When Nb$_2$CuNaS$_4$ (R-3m) is calculated with BEEF-vdW, the density ρ is 4.55 g/cc. We ran r2SCAN+rVV10 on Bi$_2$Tl$_2$CaSe$_2$ (R-3m) and found that its density ρ is 7.60 g/cc, its decomposition energy ΔE$_d$ (compound minus competing phases) is 36 meV/atom and its cohesive energy per atom is 3.30 eV per atom. We ran r²SCAN on K2RuNbO6 (Fmm2) and found that its density ρ is 4.59 g/cc and its cohesive energy per atom is 5.15 eV per atom. We ran r²SCAN on Pd$_2$MnAs (I4/mmm) and found that its density ρ is 9.38 g/cc, its cohesive energy per atom is 3.94 eV per atom and its N(E$_F$) is 0.525 per eV per atom. When Fr2PdBr4 (P42/mnm) is calculated with r2SCAN+rVV10, the density ρ is 4.93 g/cc and the decomposition energy ΔE$_d$ (compound minus competing phases) is 26 meV/atom. When Be$_5$Co (F-43m) is calculated with GGA-PBE, the density ρ is 3.57 g/cc, the decomposition energy ΔE$_d$ (compound minus competing phases) is -5 meV/atom, the cohesive energy per atom is 4.14 eV per atom and the N(E$_F$) is 0.47 per eV per atom. As measured, Be5Co (phase not stated) has a density of 3.446 g/cm³ (X-ray density). We ran r²SCAN on Pt$_2$MgSc (P4/mmm) and found that its density ρ is 11.48 g/cc, its decomposition energy ΔE$_d$ (compound minus competing phases) is -17 meV/atom, its cohesive energy per atom is 5.41 eV per atom and its N(E$_F$) is 0.32 per eV per atom. We ran r2SCAN+D4 on Ge$_3$Te$_2$Se (P3m1) and found that its density ρ is 5.79 g/cc. We ran r²SCAN on ordered TiNI$_{0.5}$Br$_{0.5}$ (Pmm2) and found that its density ρ is 4.51 g/cc and its decomposition energy ΔE$_d$ (compound minus competing phases) is 6 meV/atom. We ran r²SCAN on Hf$_2$CAs (P6$_3$/mmc) and found that its density ρ is 11.64 g/cc, its decomposition energy ΔE$_d$ (compound minus competing phases) is 20 meV/atom, its cohesive energy per atom is 6.90 eV per atom and its N(E$_F$) is 0.46 per eV per atom. When TlBaBiCl6 (P3) is calculated with r2SCAN+rVV10, the density ρ is 5.01 g/cc and the cohesive energy per atom is 3.51 eV per atom. We ran r2SCAN+rVV10 on In$_3$Cs$_2$ (I4/mmm) and found that its density ρ is 5.15 g/cc, its decomposition energy ΔE$_d$ (compound minus competing phases) is -30 meV/atom and its cohesive energy per atom is 2.21 eV per atom. We ran r²SCAN on BAsO$_3$ (P2$_1$3) and found that its density ρ is 1.98 g/cc, its decomposition energy ΔE$_d$ (compound minus competing phases) is 13 meV/atom and its cohesive energy per atom is 5.41 eV per atom. When AgGeF$_5$ (I-4) is calculated with r2SCAN+rVV10, the density ρ is 4.73 g/cc, the decomposition energy ΔE$_d$ (compound minus competing phases) is 36 meV/atom and the cohesive energy per atom is 3.90 eV per atom. When ordered Nb$_{0.75}$Ta$_{0.25}$N (P-6m2) is calculated with GGA-PBEsol, the density ρ is 10.26 g/cc, the mean NN distance is 2.191 Å, the unit-cell edge length a is 2.955 Å, the unit-cell parameter c is 11.04 Å and the average Ta-site bond length (6 nearest neighbors) is 2.190 Å. When Sn$_2$Ru$_2$Th (I4/mmm) is calculated with r²SCAN, the density ρ is 10.33 g/cc, the decomposition energy ΔE$_d$ (compound minus competing phases) is 141 meV/atom, the cohesive energy per atom is 5.36 eV per atom and the N(E$_F$) is 0.45 per eV per atom.